compound	space group	method	energy above hull [meV/atom]	cohesive energy [eV/atom]	density [g/cm³]	formation energy with spin-orbit coupling [eV/atom]
Na4FeU3N8 (sodium iron uranium nitride)	C2/m, monoclinic	r2SCAN	47	4.93	7.18	-0.993